Simulation summary

With r2SCAN shifted to the HSE06 gap, we obtain for Eu2Sn2O7 (Fd-3m) a direct-transition absorption onset at α = 10 × 10⁴ cm⁻¹ of 3.32 eV, a coefficient of direct absorption for 589 nm light of 0.00 per μm and an ideal solar cell efficiency for a 0.5 μm thick absorber with direct absorption only of 2.8 %. With at 0 K, r2SCAN+rVV10, we obtain for sodium praseodymium tin selenide (NaPrSnSe3) (C2, #5) a largest linear electro-optic coefficient at constant strain of 19.53 pm/V, a highest clamped EO figure of merit n³r of 516.9 pm/V and a n³r^S/ε in the optimum orientation (ε ∥ applied field) of 13.87 pm/V. Calculations on hafnium platinum silicide (HfPtSi) (F-43m, #216) with r²SCAN yield a calculated direct band gap of 2.47 eV and a calculated electronic band gap Eg with SOC included of 1.31 eV. With r2SCAN+U, we obtain for BiNiNpO6 (P-31c) a Bader partial charge averaged over Bi sites of 2.11 e, a Bader partial charge averaged over Ni sites of 1.35 e, a Bader partial charge averaged over Np sites of 2.92 e and a Bader partial charge averaged over O sites of -1.06 e.